We ran HSEsol on LiZnGa3As4 in I222 and found that its net magnetic moment is 0.00 μB/formula unit.